DFT results

Within r2SCAN+rVV10, monoclinic C₆H₈N₂O₄ (P2₁/c) is found to have a unit cell volume of 372.0 Å³ and a number of atoms in the cell of 40.